First-principles data

Crystal  Space group  Theory  Remark  Total-energy difference E − E(ordered Pm) [meV atom⁻¹]
Co<sub>4</sub>Fe<sub>4</sub>SiGe<sub>3</sub>  P-1  HSE12s  doubtful: it includes the strain energy of another functional's geometry  -5.124